DFT results

We ran r2SCAN on the (011) facet of Hf2AlSi2 (Immm) (terminated by Al over HfSi and, on the other side, terminated by HfSi over HfSi) and found that its mean surface energy is 1.62 J/m² and its mean tensile surface stress averaged over directions is 2.1 N/m. When Pb2LaNbO6 (I4/m) is calculated with MACE-MPA-0 (machine-learned potential), the formation energy is -2.33 eV per atom. We ran PBEsol on the (0001) facet of Pd3NiSb8 (R-3) (thickness t = 7.4 Å) and found that its surface energy is 0.99 J/m². When RbMgAsI6 (P312) is calculated with r²SCAN+rVV10 with HSE06 band edges, the n type limit below conduction band is 1.85 eV. We ran r2SCAN on Sc2Cu2Al (Immm) and found that its elastic Debye temperature is 341.0 K. When Pd8Si2Sb (C2/m) is calculated with r2SCAN, the nearest neighbours (Pd–Si) is 2.39 Å and the nearest neighbours (Pd–Sb) is 2.66 Å. We ran r²SCAN shifted to the HSE06 gap on Cu2HfTe2S (C2/m) and found that its computed onset above band gap is 0.35 eV, its direct absorption at 589 nm is 13 per μm and its efficiency of an ideal solar cell 0.5 μm thick by direct absorption is 8.1 %. When Ga2AlB3 (P-1) is calculated with r2SCAN, the volume is 12.6 Å³ per atom. We ran r²SCAN+SOC on NiRhPd (Pmm2) and found that its magnetic hardness parameter is 1.37, its bound on the energy product is 61 kJ/m³ and its spin magnetisation is 0.55 T. When AgIn2AsS2 (I-4m2) (pressure: 4 GPa) is calculated with PBEsol+D3, the lowest optical phonon at the zone centre (negative if imaginary) is 21.47 cm⁻¹. When the 119Sn Mössbauer parameters of antiperovskite Co3SnC is calculated with r2SCAN, the isomer shift against CaSnO3 or SnO2 (Sn) is 1.31 mm/s and the quadrupole splitting (Sn) is 0.00 mm/s. When Ga2Al2BiSb3 (C2) is calculated with r²SCAN+rVV10, the volume is 29.5 Å³ per atom.